- NbP3O9 (space group Cc): r²SCAN ∂Eg/∂p 22.9 meV/GPa, calculated ∂Eg/∂(ln V) -0.97 eV, calculated rate of change of the minimum vertical gap with the natural logarithm of volume -1.07 eV, relative change in magnetic moment per unit volumetric strain, (dM/M)/(dV/V) 0.09, hydrostatic bulk modulus 42.4 GPa
- La3AgSiTe7 (space group P63): r²SCAN+rVV10 ∂Eg/∂p -37.4 meV/GPa, calculated ∂Eg/∂(ln V) 1.74 eV, calculated rate of change of the minimum vertical gap with the natural logarithm of volume 1.90 eV, hydrostatic bulk modulus 46.6 GPa